Calculations on Sr<sub>3</sub>(BO<sub>3</sub>)<sub>2</sub> (C2/m) with r2SCAN yield an average electron effective mass of 0.60 mₑ.

Calculations on ZrCo<sub>2</sub>Ni<sub>4</sub> (I4/mmm) with PBEsol yield an electronic density of states near the Fermi level (within about 0.2 eV) of 1.112 states/eV per atom, a spin polarisation in the vicinity of the Fermi level of -42.34 %, a G<sub>H</sub> of 78.67 GPa, a Hill-averaged Young's modulus of 209.5 GPa, an elastic stiffness c11 of 285.2 GPa and an elastic stiffness c12 of 191.6 GPa.